DFT results

Q: What does the study of a defect in DD-RSH-CAM (with r2SCAN+rVV10's lattice and size correction) give for a Te vacancy (VTe) in AgZnGaTe$_{3}$ [No. 8]?
A: The defect acceptor level above the VBM (DD-RSH-CAM) is 1.12 eV and the ΔE between deepest V$_{anion}$ level and nearest band edge (DD-RSH-CAM) is 0.17 eV.